Calculated properties

ErB2C2 (space group P4/mbm) by HSE06 hybrid DFT -> intrinsic carrier density at room temperature 3.6e+21 per cm³, intrinsic carrier density at 600 K 3.7e+21 per cm³, intrinsic carrier density at 900 K 3.7e+21 per cm³
eta-AuSn4 (space group Ccce), (100) surface, 13.1 Å film by r2SCAN meta-GGA -> surface energy σ 0.53 J/m²